First-principles data

HoAu (Pm-3m, no. 221) by r²SCAN => permittivity at 633 nm (ε1) -5.3, permittivity at 633 nm (ε2) 5.5
Mg4Ag5Sn (P4/mmm, no. 123) by r²SCAN => permittivity at 633 nm (ε1) -21, permittivity at 633 nm (ε2) 23
ScCoRh2C (P4/mmm, no. 123) by r²SCAN => permittivity at 633 nm (ε1) 9.3, permittivity at 633 nm (ε2) 24
Ca3Rh2H (C2/c) by r²SCAN => permittivity at 633 nm (ε1) 5.2, permittivity at 633 nm (ε2) 16